First-principles data

| crystal | symmetry | case | method | unpaired electrons (charge +4) | unpaired electrons (charge +3) | unpaired electrons (charge +2) | unpaired electrons (charge +1) | unpaired electrons (charge 0) | unpaired electrons (charge -4) |
|---|---|---|---|---|---|---|---|---|---|
| ordered Hf0.25Zr0.75O2 | I-42m, No. 121 | Zr vacancy, Wyckoff position 2b at (0, 0, 0.5) | r²SCAN with HSE06 band edges | 0.00 | 1 | 0.00 | 1 | 0.00 | 0.00 |